Computed values

Calculations on Pb6CdSTe6 in R3m with MACE-MPA-0 (machine-learned potential) yield a conventional cell volume (hexagonal axes, Z = 3) of 1394 Å³. With optB88-vdW, we obtain for TiNiSb in F-43m a conventional cell volume (Z = 4) of 212.5 Å³ and a volume per atom of 17.71 Å³. Calculations on ScP2S4Br in P4/mmm with PBEsol yield a conventional cell volume of 183.6 Å³ and a number of formula units Z of 1. Calculations on the cesium magnesium gold selenide CsMgAuSe2 in Cmme with AM05 yield a conventional cell volume of 600.4 Å³ and a number of atoms in the cell of 20. Calculations on cubic tin monophosphide with PBEsol yield a conventional cell volume (8 atoms) of 167.6 Å³. Calculations on silver indium diselenide (AgInSe2) in Fdd2 with PBEsol yield a conventional cell volume of 874.1 Å³ and a number of formula units Z of 8. With MACE-MPA-0 (machine-learned potential), we obtain for BaBi3 intermetallic in Pm-3m a conventional cell volume of 138.0 Å³ and a number of atoms in the cell of 4. Calculations on Sr3In6Sn5 intermetallic in Pmmn with r²SCAN yield a conventional cell volume (Z = 2) of 845.3 Å³ and a volume per atom of 30.19 Å³. Calculations on cubic hafnia with r²SCAN yield a conventional cell volume (Z = 4) of 129.5 Å³ and a volume per atom of 10.79 Å³. Calculations on WNi15Al4 intermetallic in P4/mmm with r²SCAN yield a conventional cell volume (Z = 1) of 221.8 Å³. With MACE-MPA-0+D3(BJ) (machine-learned potential), we obtain for As2OS2 in C2/m a conventional cell volume of 379.4 Å³ and a number of atoms in the cell of 20. Calculations on the iridium nickel silicide IrNiSi4 in R-3m with TPSS yield a conventional cell volume (hexagonal axes) of 256.5 Å³, a number of formula units Z of 3 and a volume per atom of 14.25 Å³.